Calculated properties

When LiAc4AuO8 (Cmmm) is calculated with DFT (r2SCAN), the nearest neighbours (Au–O) is 2.03 Å, the nearest neighbours (Li–O) is 2.14 Å and the nearest neighbours (Ac–O) is 2.47 Å.
When the neutral Al self-interstitial in Al2P2Sr (P63/mmc) (40-atom supercell) is calculated with DFT (r2SCAN), the theoretical gap between filled and empty levels is 0.000 eV.
When CdZnSeTe (Pmm2) (+2% biaxial strain in the (001) plane) is calculated with DFT (r2SCAN), the lattice constant a is 4.375 Å, the lattice constant b is 4.432 Å, the lattice constant c is 5.991 Å, the density is 5.495 g/cm³, the mean distance to the nearest neighbour is 2.598 Å and the shortest distance from Cd to its first shell of neighbours is 2.677 Å.
We ran r2SCAN with HSE06 band edges on the NbNi3/3C-SiC (100) interface (remark: this method failed its lab check) and found that its electron barrier is 0.90 eV and its hole barrier is 1.32 eV.
When Al3As3SeZn (Pmn21) is calculated with HSEsol, of the electrons alone, at long wavelengths, the birefringence is 0.011 and the refractive index is 2.781.
We ran r2SCAN+U on Rb2CdPu3O12 (P-1) and found that its electrons per atom (filled shells, Rb 4p) is 6.0, its band centre from the valence band top (filled shells, Rb 4p) is -9.97 eV, its electrons per atom (filled shells, Cd 4d) is 9.9, its band centre from the valence band top (filled shells, Cd 4d) is -6.97 eV, its electrons per atom (filled shells, Pu 6d) is 1.6 and its band centre from the valence band top (filled shells, Pu 6d) is -3.73 eV.
When tetragonal PbTiO3 (100) with a Ba2ZnN2 (101) overlayer is calculated with r2SCAN+rVV10 with HSE06 band edges, the valence offset (film less substrate) is 1.64 eV and the conduction offset (film less substrate) is -0.04 eV.
We ran a dielectric-dependent hybrid with spin–orbit coupling on Sr0.5Pb0.5SnO3/Ba0.5Sr0.5Hf0.75Ti0.25O3 on Ba0.5Sr0.5Hf0.75Ti0.25O3(001) and found that its hole barrier from the first layer into the second is 0.611 eV, its theoretical first layer's gap is 3.231 eV and its theoretical second layer's gap is 4.596 eV.